DFT results

HfS₂Te₂W [P3̄m1] by rev-vdW-DF2 -> unit cell volume 266.8 Å³, number of formula units Z 2
AlCrNbV [Ama2] by PBEsol -> conventional cell volume (16 atoms) 226.1 Å³
C₂Ga₃Mn₆N [C2/m] by r2SCAN -> unit-cell volume 280.1 Å³, number of formula units Z 2, volume per atom 11.67 Å³
ordered W₀.₂₅Mo₀.₇₅Te₂ [Pm] by PBE+D3(BJ) -> cell volume 289.9 Å³, number of atoms in the cell 12
CuEuO₂ [R3̄m] by r²SCAN+U -> volume of the conventional unit cell (hexagonal axes) 196.0 Å³, number of atoms in the cell 12
Hf₃NNb [Pm3̄m] by r2SCAN -> conventional cell volume (5 atoms) 87.85 Å³
Cd₄S₃Se [Pmmm] by MACE-MPA-0 (machine-learned potential) -> conventional cell volume 172.6 Å³, number of formula units Z 1
AsCa₂Li₂Sb [Pmm2] by revTPSS -> conventional cell volume 141.3 Å³, number of formula units Z 1
Bi₂GeSe₂Te₂ [I4̄m2] by revPBE -> unit cell volume (Z = 2) 461.7 Å³, volume per atom 32.98 Å³
Mn3FeHg2Al2 [Fmmm] by HSE06 (remark: doubtful) -> unit cell volume (32 atoms) 533.3 Å³, volume per atom 16.66 Å³
Heusler MnRu₂Si [Fm3̄m] by revPBE+D3 -> unit cell volume (Z = 4) 198.4 Å³
Ca₂CuInP₂ [P6̄m2] by PET-MAD-S 1.6 (machine-learned potential) -> cell volume V (6 atoms) 129.5 Å³